Simulation summary

According to r2SCAN+D3(BJ), Sc2OIBr (C2/m) has a unit cell volume of 470.9 Å³ and a number of formula units Z of 4.

According to r²SCAN, Cu9Pd2Pt (P4/mmm) has a unit cell volume (12 atoms) of 149.6 Å³ and a volume per atom of 12.47 Å³.

According to r²SCAN, ZrP2S6 (P4_2/m) has a unit cell volume of 441.2 Å³ and a number of formula units Z of 2.

At the r²SCAN level, PdLi2As (F-43m) shows a unit cell volume (16 atoms) of 220.5 Å³.

At the PBEsol level, Na2S2O7 (disodium disulfate) (C2) shows a unit cell volume (22 atoms) of 301.4 Å³ and a volume per atom of 13.70 Å³.

At the PBEsol level, Sn (Pm-3n) shows a unit cell volume (8 atoms) of 214.7 Å³ and a volume per atom of 26.84 Å³.

According to rigid-ion Morse (force field), Ti3GeO8 (Cm) has a unit cell volume of 266.4 Å³, a number of atoms in the cell of 24 and a volume per atom of 11.10 Å³.

At the PET-OMat-S (machine-learned potential) level, ZnAu4 (I4/mmm) shows a unit cell volume of 172.3 Å³, a number of atoms in the cell of 10 and a volume per atom of 17.23 Å³.

According to r²SCAN, GaPtLaZn2 (I4mm) has a unit cell volume of 195.7 Å³, a number of formula units Z of 2 and a volume per atom of 19.57 Å³.

At the r²SCAN level, ZnBaSbTe4 (Pc) shows a unit cell volume of 1923 Å³, a number of atoms in the cell of 56 and a volume per atom of 34.34 Å³.

At the r²SCAN level, Cd6SSe5 (P31m) shows a unit cell volume of 339.8 Å³ and a number of formula units Z of 1.

According to PET-MAD-S 1.6 (machine-learned potential), ZrHf3Si4C8 (Cm) has a unit cell volume (32 atoms) of 406.3 Å³ and a volume per atom of 12.70 Å³.

According to r²SCAN, Ba2In6Sn (P-3m1) has a unit cell volume (Z = 1) of 271.9 Å³ and a volume per atom of 30.21 Å³.

At the r²SCAN level, Sn3TiBa4S12 (I4mm) shows a unit cell volume of 1079 Å³ and a number of atoms in the cell of 40.

According to r2SCAN+SOC, Ir4NbMg3 (P4/mmm) has a unit cell volume (8 atoms) of 120.2 Å³.

According to PBEsol, Zn2Cd3S4Se (R3m) has a unit cell volume (hexagonal axes) of 691.0 Å³ and a number of atoms in the cell of 30.

According to PBE, Nb2O5 (niobia) (Pbam) has a unit cell volume (14 atoms) of 249.9 Å³ and a volume per atom of 17.85 Å³.

At the r²SCAN level, Sc4Sb4Se3S (I4mm) shows a unit cell volume of 547.8 Å³ and a number of formula units Z of 2.

According to LDA, 3R-indium(II) selenide has a unit cell volume (hexagonal axes) of 334.6 Å³ and a number of formula units Z of 6.

At the r2SCAN+D3(BJ) level, AlGaSe3 (Cmc2_1) shows a unit cell volume (Z = 4) of 464.8 Å³.

At the optB86b-vdW level, WNbC (P-3m1) shows a unit cell volume (6 atoms) of 79.27 Å³ and a volume per atom of 13.21 Å³.

At the r2SCAN+rVV10 level, AlCu3Se4 (I-42m) shows a unit cell volume (Z = 2) of 330.9 Å³.

According to PBEsol, orthorhombic calcium dichloride (Pnnm) has a unit cell volume (6 atoms) of 164.8 Å³.

According to HSE06, NaSrBa2 (F-43m) has a unit cell volume (Z = 4) of 942.1 Å³ and a volume per atom of 58.88 Å³.